DFT results

r2SCAN run on Y3RuO7 in Amm2, no. 38, at a temperature of 300 K finished: lattice thermal conductivity = 2.3 W/(m K), isotopically pure lattice thermal conductivity = 2.3 W/(m K), lattice thermal conductivity in 100 nm grains = 1.9 W/(m K), lattice thermal diffusivity = 0.91 mm²/s, isochoric heat capacity = 2.56 MJ/(m³ K), heat capacity weighted anharmonic linewidth percent of frequency = 5.6
r²SCAN+rVV10 with HSE06 band edges run on C2/m Ga2O3(100) on F-43m CuI(100) finished: valence offset (film less substrate) = -3.29 eV, conduction offset (film less substrate) = -1.68 eV [experiment: the interface of Ga2O3 with CuI: valence band offset = 0.25 eV (in size, XPS Kraut method), conduction band offset = 1.25 eV (in size, XPS Kraut method)]
r²SCAN+rVV10 run on D022 VAl3 in I4/mmm, Au substituting for Al (site 2 of 2), 1 in 27 finished: density of states within about 0.4 eV of the Fermi level = 0.348 states/eV per atom
r²SCAN with HSE06 band edges run on YGa2/6H-SiC(0001) contact (remark: this method failed its lab check) finished: electron barrier = 1.08 eV, hole barrier = 1.83 eV